According to r²SCAN+rVV10, cubic Ba6ZrS8 [Fm-3m, No. 225] (evaluated at temperature T = 300 K) has a wavenumber below which modes carry 50% of the heat in a polycrystal with 100 nm grains of 44 cm⁻¹ and a wavenumber below which modes carry 90% of the heat in a polycrystal with 100 nm grains of 107 cm⁻¹.
At the DFT-r2SCAN level, orthorhombic Ba2Y3Si2O8F5 [Pba2, No. 32] shows an electron effective mass of 0.59 m_0.
According to DFT-r2SCAN, Ca2Pd3CuAs4 [P-4m2] has a N(EF) of 0.31 per eV per atom.
At the DFT-PBEsol level, tetragonal AlGaN2 [P-4m2, No. 115] (superlattice with 2/2 periodicity) shows a volume of 10.9 Å3/atom.
At the DFT-r2SCAN level, Be5Te3Se2 [I-4m2] shows a hull distance of 34 meV/atom, a cohesive energy of the solid of 3.71 eV atom⁻¹, a crystal density of 4.77 g/cm3 and a DFT+SOC formation energy of -0.613 eV atom⁻¹.
At the r²SCAN+U level, trigonal K3NiOs2O9 [P-3m1, No. 164] shows a Ni spin moment magnitude (with SOC) of 1.75 μ_B and an Os spin moment magnitude (with SOC) of 0.23 μ_B.
At the DFT-r2SCAN level, the (001) face of orthorhombic Ca2Mg(CO3)3 [P212121, No. 19] shows a surface formation energy of 0.37 J/m2.
According to r²SCAN+rVV10, C18H26N2O10P2 [P-1] has a dNN(H–O) of 1.01 Å, a dNN(H–N) of 1.05 Å, a dNN(C–H) of 1.08 Å, a dNN(C–O) of 1.22 Å, a first-neighbor distance r(C–C) of 1.37 Å and a dNN(P–O) of 1.50 Å.
At the PET-OMAD-S (machine-learned potential) level, tetragonal BaCaZnAu2 [I-4m2, No. 119] shows an enthalpy of formation of -0.54 eV atom⁻¹.
According to r²SCAN+SOC, holes in monoclinic SrSi7N10 [Pc, No. 7] has a peak thermoelectric power factor per relaxation time at 300 K of 8.8 ×10¹⁰ W/(m K² s), a peak thermoelectric power factor per relaxation time at 600 K of 15 ×10¹⁰ W/(m K² s) and a peak thermoelectric power factor per relaxation time at 900 K of 17 ×10¹⁰ W/(m K² s).
At the DFT-r2SCAN level, orthorhombic BaAg2HgF6 [Cmmm, No. 65] shows a magnetic moment per atom of 0.00 μB per atom.
According to DFT-r2SCAN, tetragonal Sc2TiCu [P4/mmm, No. 123] (uniaxial strain ∥ [001]: -0.5%) has a density of states N(E) averaged over approximately EF ± 0.2 eV of 1.142 states/eV per atom, a Fermi velocity averaged over the Fermi surface of 2.417 10⁵ m/s, an E_strained − E_unstrained of 0.208 meV/atom and a tension-positive uniaxial stress of -0.306 GPa.
According to DFT-r2SCAN, orthorhombic TiPt [Pnma, No. 62] has a compression modulus of 187 GPa.
At the DFT-HSE06 level, trigonal (CH3NH3)2AgInBr6 [P-3, No. 147] shows a theoretical E_gap of 3.42 eV.
According to r²SCAN+U, rhombohedral Mg2FePtO6 [R3, No. 146] (evaluated at temperature T = 600 K) has an ω at 50% κph accumulation of 70 cm⁻¹ and an ω at 90% κph accumulation of 162 cm⁻¹.
According to DFT-r2SCAN, orthorhombic Mg2Ag5Al [Pbam, No. 55] has an unscreened plasma energy of the conduction electrons of 7.39 eV, a minimum unscreened plasma energy over polarizations of 7.04 eV, a lowest plasmon frequency of 8.29 eV, a plasmonic quality factor −ε1/ε2 at 633 nm of 0.86, an opaque-surface solar absorptance α_sol of 21 % and a daylight transmittance of a 10 nm film of 25 %.